DFT results

- rock-salt cesium chloride (Fm-3m): PBEsol unit-cell volume 328.7 Å³, number of atoms in the cell 8
- Mg3Hg4Te3 (P-43n): r2SCAN+rVV10 unit cell volume 570.6 Å³, number of atoms in the cell 20
- orthorhombic intermetallic Cu2AuZn5 (Fmmm): r²SCAN unit cell volume (Z = 4) 436.8 Å³, volume per atom 13.65 Å³
- trigonal gallium aluminum nitride GaAlN2 (P3m1): SevenNet-0 (machine-learned potential) unit cell volume 44.65 Å³, number of formula units Z 1, volume per atom 11.16 Å³
- graphite (carbon) (P63/mmc): LDA volume of the unit cell 34.26 Å³, number of atoms in the cell 4
- monoclinic scandium niobate (ScNbO4) (P21/c): PBEsol unit cell volume (12 atoms) 141.3 Å³, volume per atom 11.78 Å³
- La3PtN (Pnma): r²SCAN cell volume (20 atoms) 495.2 Å³
- Sr2CrWO6 (I4/m): r²SCAN volume of the conventional unit cell (Z = 2) 240.0 Å³
- tetragonal francium scandium bromide Fr2ScBr5 (P4/mmm): r2SCAN+rVV10 cell volume (8 atoms) 321.8 Å³
- In2GaP2As (P3m1): PET-OMAD-S (machine-learned potential) conventional cell volume (6 atoms) 147.3 Å³, volume per atom 24.54 Å³
- cubic SiC2N4 (Pn-3m): HSE06 volume of the conventional unit cell (14 atoms) 292.2 Å³, volume per atom 20.87 Å³
- tetragonal silicon diselenide (SiSe2) (I-42d): PET-MAD-S 1.6 (machine-learned potential) unit cell volume 313.8 Å³, number of formula units Z 4
- rhombohedral indium chromium oxide In6CrO12 (R-3): PBEsol+U unit cell volume (hexagonal axes) 681.4 Å³, number of formula units Z 3
- InGaN2 (R-3m): optB86b-vdW unit cell volume (hexagonal axes) 134.0 Å³, number of atoms in the cell 12
- Zr3O5Se (Pmmn): r2SCAN+rVV10 unit cell volume 233.8 Å³, number of atoms in the cell 18
- monoclinic scandium monogermanide (ScGe) (P21/m): HSE12 conventional cell volume 75.75 Å³, number of formula units Z 2